crystal  symmetry  theory  free-carrier plasma energy without interband screening [eV]  minimum Drude plasma frequency over polarization directions [eV]  lowest plasmon energy [eV]  fraction of incident sunlight absorbed by an opaque specimen [%]  T_vis of a 10 nm film [%]  width of the energy range where the principal components of Re ε differ in sign [eV]
C3GaTi2Zr2  P63/mmc  DFT (r2SCAN)  3.20  1.62  16.25  49  29  0.00